Computed values

Calculations on Co5RhPt2 [I4mm] with DFT (r2SCAN) yield a smallest cobalt–cobalt separation d_min of 2.40 Å, a closest Co–Rh contact distance of 2.56 Å and a closest Co–Pt contact distance of 2.59 Å. Calculations on rhombohedral Ba2PdGe [R3m, no. 160] with r²SCAN+rVV10 yield a closest Pd–Ge contact distance of 2.59 Å, a closest Ba–Ge contact distance of 3.33 Å and a closest Ba–Pd contact distance of 3.33 Å. With DFT (r2SCAN), we obtain for hexagonal LaCuAu [P-6m2, no. 187] a closest Cu–Au contact distance of 2.60 Å and a closest La–Cu contact distance of 3.24 Å. Calculations on monoclinic Na2VCl5 [C2/m, no. 12] with r²SCAN+U+rVV10 yield a closest V–Cl contact distance of 2.34 Å and a closest Na–Cl contact distance of 2.66 Å. With DFT (r2SCAN), we obtain for tetragonal Sr2RuRhSi2 [P-4m2, no. 115] a closest Rh–Si contact distance of 2.37 Å, a closest Ru–Si contact distance of 2.37 Å and a closest Sr–Si contact distance of 3.28 Å. Calculations on rhombohedral Cs3Er2Br9 [R-3c, no. 167] with r²SCAN+rVV10 yield a closest Er–Br contact distance of 2.67 Å and a closest Cs–Br contact distance of 3.82 Å. With DFT (r2SCAN), we obtain for DyNiAl [P-62m] a closest Ni–Al contact distance of 2.52 Å and a closest Dy–Ni contact distance of 2.84 Å. With DFT (r2SCAN), we obtain for ThRuSb2 [P4/nmm] a closest Ru–Sb contact distance of 2.66 Å, a smallest antimony–antimony separation d_min of 3.14 Å and a closest Th–Ru contact distance of 3.22 Å.